Formula, Symmetry, Functional, Result
Lu2CTe, P63/mmc, r²SCAN, "electrons per atom (filled shells, Lu 5d) 2.0; electrons per atom (filled shells, Lu 4f) 14; band centre from the Fermi level (filled shells, Lu 4f) -4.73 eV; electrons per atom (filled shells, C 2p) 3.4; band centre from the Fermi level (filled shells, C 2p) -2.02 eV; electrons per atom (filled shells, Te 5s) 1.6"
cesium potassium lead chloride (Cs₂KPb₂Cl₇), I4/mmm, r²SCAN+rVV10, "electrons per atom (filled shells, Cs 5p) 6.0; band centre from the valence band top (filled shells, Cs 5p) -7.88 eV; electrons per atom (filled shells, K 3p) 6.0; band centre from the valence band top (filled shells, K 3p) -13.83 eV; electrons per atom (filled shells, Pb 6s) 1.9; band centre from the valence band top (filled shells, Pb 6s) -6.50 eV"
sodium copper titanium selenide (NaCuTiSe₃), P2₁/m, r²SCAN, "electrons per atom (filled shells, Cu 3d) 9.7; band centre from the valence band top (filled shells, Cu 3d) -2.76 eV; electrons per atom (filled shells, Ti 3d) 2.7; band centre from the valence band top (filled shells, Ti 3d) -2.92 eV; electrons per atom (filled shells, Se 4p) 4.8; band centre from the valence band top (filled shells, Se 4p) -3.20 eV"
C₈H₁₆O₄, I4, r²SCAN+rVV10, "electrons per atom (filled shells, C 2p) 2.8; band centre from the valence band top (filled shells, C 2p) -4.22 eV; electrons per atom (filled shells, H 1s) 0.7; band centre from the valence band top (filled shells, H 1s) -4.18 eV; electrons per atom (filled shells, O 2p) 4.5; band centre from the valence band top (filled shells, O 2p) -2.89 eV"
Zr3Ru2Ag, P4/mmm, r²SCAN, "electrons per atom (filled shells, Zr 4d) 3.0; band centre from the Fermi level (filled shells, Zr 4d) -2.56 eV; electrons per atom (filled shells, Ru 4d) 7.4; band centre from the Fermi level (filled shells, Ru 4d) -2.80 eV; electrons per atom (filled shells, Ag 4d) 9.7; band centre from the Fermi level (filled shells, Ag 4d) -5.44 eV"
C16H18O3, P21, r²SCAN+rVV10, "electrons per atom (filled shells, C 2p) 2.8; band centre from the valence band top (filled shells, C 2p) -5.41 eV; electrons per atom (filled shells, H 1s) 0.6; band centre from the valence band top (filled shells, H 1s) -5.72 eV; electrons per atom (filled shells, O 2p) 4.3; band centre from the valence band top (filled shells, O 2p) -5.26 eV"
intermetallic Cr₃Ni, Pm3̄n, r²SCAN, "electrons per atom (filled shells, Cr 3d) 5.1; band centre from the Fermi level (filled shells, Cr 3d) -2.27 eV; electrons per atom (filled shells, Ni 3d) 8.8; band centre from the Fermi level (filled shells, Ni 3d) -2.29 eV"
scandium titanium ruthenium oxide (ScTiRuO₆), P3̄1c, r²SCAN, "electrons per atom (filled shells, O 2p) 4.9; band centre from the valence band top (filled shells, O 2p) -3.07 eV"
Pd₈B₂Sb, C2/m, r²SCAN, "electrons per atom (filled shells, Pd 4d) 9.3; band centre from the Fermi level (filled shells, Pd 4d) -3.10 eV; electrons per atom (filled shells, B 2p) 2.3; band centre from the Fermi level (filled shells, B 2p) -4.41 eV; electrons per atom (filled shells, Sb 5s) 1.5; band centre from the Fermi level (filled shells, Sb 5s) -10.30 eV"
strontium cobalt germanide (SrCo₃Ge₂), P6₃/mmc, r²SCAN, "electrons per atom (filled shells, Co 3d) 7.8; band centre from the Fermi level (filled shells, Co 3d) -2.69 eV; electrons per atom (filled shells, Ge 4s) 1.6; band centre from the Fermi level (filled shells, Ge 4s) -9.04 eV; electrons per atom (filled shells, Ge 4p) 3.4; band centre from the Fermi level (filled shells, Ge 4p) -3.25 eV"
rhodium palladium boride (Rh₂PdB₂), Cc, r²SCAN, "electrons per atom (filled shells, Rh 4d) 8.2; band centre from the Fermi level (filled shells, Rh 4d) -2.86 eV; electrons per atom (filled shells, Pd 4d) 9.1; band centre from the Fermi level (filled shells, Pd 4d) -3.68 eV; electrons per atom (filled shells, B 2p) 2.3; band centre from the Fermi level (filled shells, B 2p) -4.89 eV"
intermetallic Pd₅Zn₄In, P4/mmm, r²SCAN, "electrons per atom (filled shells, Pd 4d) 9.5; band centre from the Fermi level (filled shells, Pd 4d) -3.33 eV; electrons per atom (filled shells, Zn 3d) 10; band centre from the Fermi level (filled shells, Zn 3d) -7.51 eV; electrons per atom (filled shells, In 5s) 1.0; band centre from the Fermi level (filled shells, In 5s) -6.76 eV"
Ba₅Ge₂Br₂, Cmce, r²SCAN+rVV10, "electrons per atom (filled shells, Ba 5p) 5.9; band centre from the valence band top (filled shells, Ba 5p) -14.23 eV; electrons per atom (filled shells, Ge 4s) 1.7; band centre from the valence band top (filled shells, Ge 4s) -7.05 eV; electrons per atom (filled shells, Ge 4p) 4.4; band centre from the valence band top (filled shells, Ge 4p) -0.88 eV"
intermetallic La₅Sn₁₁, Immm, r²SCAN, "electrons per atom (filled shells, La 5d) 2.3; band centre from the Fermi level (filled shells, La 5d) -1.97 eV; electrons per atom (filled shells, La 4f) 0.1; band centre from the Fermi level (filled shells, La 4f) -1.34 eV; electrons per atom (filled shells, Sn 5s) 1.4; band centre from the Fermi level (filled shells, Sn 5s) -6.89 eV"
titanium cobalt arsenide (Ti₃Co₄As₄), Pm, r²SCAN, "electrons per atom (filled shells, Ti 3d) 3.0; band centre from the Fermi level (filled shells, Ti 3d) -2.25 eV; electrons per atom (filled shells, Co 3d) 7.9; band centre from the Fermi level (filled shells, Co 3d) -2.06 eV; electrons per atom (filled shells, As 4s) 1.6; band centre from the Fermi level (filled shells, As 4s) -12.26 eV"
indium protactinium tin telluride (In₃PaSn₂Te₆), C2/m, r²SCAN+rVV10, "electrons per atom (filled shells, In 5s) 1.8; band centre from the valence band top (filled shells, In 5s) -3.65 eV; electrons per atom (filled shells, In 5p) 1.2; electrons per atom (filled shells, Pa 6d) 2.9; electrons per atom (filled shells, Pa 5f) 1.6; band centre from the valence band top (filled shells, Pa 5f) -1.38 eV"
CeAg2In, Fm-3m, r²SCAN, "electrons per atom (filled shells, Ce 5d) 2.5; band centre from the Fermi level (filled shells, Ce 5d) -2.16 eV; electrons per atom (filled shells, Ce 4f) 1.1; band centre from the Fermi level (filled shells, Ce 4f) -0.34 eV; electrons per atom (filled shells, Ag 4d) 9.7; band centre from the Fermi level (filled shells, Ag 4d) -4.94 eV"
cobalt scandium oxide (CoSc₂O₄), Fd3̄m, r²SCAN+U, "electrons per atom (filled shells, Co 3d) 7.2; band centre from the valence band top (filled shells, Co 3d) -2.50 eV; electrons per atom (filled shells, Sc 3d) 1.2; band centre from the valence band top (filled shells, Sc 3d) -2.92 eV; electrons per atom (filled shells, O 2p) 5.1; band centre from the valence band top (filled shells, O 2p) -2.52 eV"
Ca4CuAgN2, Amm2, r²SCAN, "electrons per atom (filled shells, Cu 3d) 9.9; band centre from the Fermi level (filled shells, Cu 3d) -2.48 eV; electrons per atom (filled shells, Ag 4d) 9.9; band centre from the Fermi level (filled shells, Ag 4d) -5.01 eV; electrons per atom (filled shells, N 2p) 4.8; band centre from the Fermi level (filled shells, N 2p) -1.68 eV"
silver nickel cobalt fluoride (AgNiCoF₆), C2/c, r²SCAN+U, "electrons per atom (filled shells, Ag 4d) 9.9; band centre from the valence band top (filled shells, Ag 4d) -0.79 eV; electrons per atom (filled shells, Ni 3d) 8.1; band centre from the valence band top (filled shells, Ni 3d) -2.86 eV; electrons per atom (filled shells, Co 3d) 6.7; band centre from the valence band top (filled shells, Co 3d) -5.72 eV"
TlAsO₄, Cmcm, r²SCAN, "electrons per atom (filled shells, Tl 6s) 0.7; band centre from the valence band top (filled shells, Tl 6s) -5.61 eV; electrons per atom (filled shells, Tl 6p) 0.7; band centre from the valence band top (filled shells, Tl 6p) -3.56 eV; electrons per atom (filled shells, As 4s) 0.6; band centre from the valence band top (filled shells, As 4s) -8.40 eV"
2-MnP₄, -, r²SCAN, "electrons per atom (filled shells, Mn 3d) 6.2; band centre from the valence band top (filled shells, Mn 3d) -1.82 eV; electrons per atom (filled shells, P 3p) 3.4; band centre from the valence band top (filled shells, P 3p) -4.96 eV"
BaAg2SnS4, I222, r²SCAN, "electrons per atom (filled shells, Ag 4d) 9.8; band centre from the valence band top (filled shells, Ag 4d) -4.06 eV; electrons per atom (filled shells, Ba 5p) 6.0; band centre from the valence band top (filled shells, Ba 5p) -13.51 eV; electrons per atom (filled shells, Sn 5s) 1.2; band centre from the valence band top (filled shells, Sn 5s) -9.52 eV"
intermetallic Ni₂PdCu, P4/mmm, r²SCAN, "electrons per atom (filled shells, Ni 3d) 8.8; band centre from the Fermi level (filled shells, Ni 3d) -1.74 eV; electrons per atom (filled shells, Pd 4d) 9.4; band centre from the Fermi level (filled shells, Pd 4d) -3.44 eV; electrons per atom (filled shells, Cu 3d) 9.7; band centre from the Fermi level (filled shells, Cu 3d) -2.70 eV"
silver aluminum selenide (AgAl₅Se₈), P4̄2m, r²SCAN+rVV10, "electrons per atom (filled shells, Ag 4d) 9.8; band centre from the valence band top (filled shells, Ag 4d) -3.17 eV; electrons per atom (filled shells, Al 3p) 1.6; electrons per atom (filled shells, Se 4p) 4.6; band centre from the valence band top (filled shells, Se 4p) -3.27 eV"
intermetallic BaIn₂Ga₄, Immm, r²SCAN, "electrons per atom (filled shells, Ga 4s) 1.1; band centre from the Fermi level (filled shells, Ga 4s) -6.53 eV; electrons per atom (filled shells, Ga 4p) 2.3; band centre from the Fermi level (filled shells, Ga 4p) -3.11 eV"
intermetallic La₃MgCo, C2/m, r²SCAN, "electrons per atom (filled shells, La 5d) 2.4; band centre from the Fermi level (filled shells, La 5d) -1.40 eV; electrons per atom (filled shells, La 4f) 0.2; band centre from the Fermi level (filled shells, La 4f) -1.20 eV; electrons per atom (filled shells, Co 3d) 7.9; band centre from the Fermi level (filled shells, Co 3d) -1.72 eV"
intermetallic Fe₄NiIr, P2₁/m, r²SCAN, "electrons per atom (filled shells, Fe 3d) 6.7; band centre from the Fermi level (filled shells, Fe 3d) -2.79 eV; electrons per atom (filled shells, Ni 3d) 8.7; band centre from the Fermi level (filled shells, Ni 3d) -2.50 eV; electrons per atom (filled shells, Ir 5d) 8.1; band centre from the Fermi level (filled shells, Ir 5d) -3.33 eV"
barium palladium arsenide (Ba₃Pd₂As₃), Cmcm, r²SCAN+rVV10, "electrons per atom (filled shells, As 4p) 4.3; band centre from the Fermi level (filled shells, As 4p) -2.29 eV"
Si, C2/m, r²SCAN, "electrons per atom (filled shells, Si 3p) 2.8; band centre from the valence band top (filled shells, Si 3p) -3.85 eV"
strontium copper indium sulfide (SrCu₂InS₄), I4̄2m, r²SCAN, "electrons per atom (filled shells, Cu 3d) 9.6; band centre from the Fermi level (filled shells, Cu 3d) -2.35 eV; electrons per atom (filled shells, In 5s) 1.0; band centre from the Fermi level (filled shells, In 5s) -7.08 eV; electrons per atom (filled shells, In 5p) 1.6; electrons per atom (filled shells, S 3p) 4.9"
intermetallic TiNi₆In, P6̄m2, r²SCAN, "electrons per atom (filled shells, Ti 3d) 2.9; band centre from the Fermi level (filled shells, Ti 3d) -2.46 eV; electrons per atom (filled shells, Ni 3d) 8.9; band centre from the Fermi level (filled shells, Ni 3d) -1.88 eV; electrons per atom (filled shells, In 5s) 1.2; band centre from the Fermi level (filled shells, In 5s) -7.16 eV"